Simulation summary

| Crystal | Space group | Case | Functional | Remark | Result |
|---|---|---|---|---|---|
| cubic AuFe4Mo | F-43m, cubic | - | PBEsol | doubtful | N(E) within ~0.2 eV of E_F 0.857 states/eV per atom; spin polarization around the Fermi energy -14.67 %; maximum spin magnetic moment on a single atom 1.737 μ_B |
| orthorhombic Cu2Zn3 | Fdd2, orthorhombic | (1 0 0) slab, 6.5 Å thick film | optB88-vdW | doubtful: the cells may differ in a second way, such as a distortion that only some of them made, so their differences needn't come from the stated change | N(E) within ~0.2 eV of E_F 0.335 states/eV per atom |
| tetragonal Ca2O6ScV | P4/mmm, tetragonal | - | PBEsol | - | N(E) within ~0.2 eV of E_F 0.105 states/eV per atom |
| tetragonal Ag2BC2 | I4/mmm, tetragonal | - | PBEsol | - | N(E) within ~0.2 eV of E_F 0.345 states/eV per atom; second-order elastic constant C11 186.6 GPa; second-order elastic constant C12 152.6 GPa; second-order elastic constant C13 42.02 GPa; second-order elastic constant C33 87.68 GPa; second-order elastic constant C44 -2.89 GPa |
| cubic Au2HfZn | Fm-3m, cubic | - | SCAN | - | N(E) within ~0.2 eV of E_F 0.389 states/eV per atom; Fermi-surface average of v_F 7.890 10⁵ m/s |
| Cu2Ni | Cmcm | - | r²SCAN+SOC | - | N(E) within ~0.2 eV of E_F 0.448 states/eV per atom |
| tetragonal InLu2Zr | P4/mmm, tetragonal | - | optB88-vdW | - | N(E) within ~0.2 eV of E_F 0.961 states/eV per atom; Fermi-surface average of v_F 3.220 10⁵ m/s |
| tetragonal AuPdV2 | P4/mmm, tetragonal | - | MS1 | - | N(E) within ~0.2 eV of E_F 0.991 states/eV per atom; Fermi-surface average of v_F 3.041 10⁵ m/s |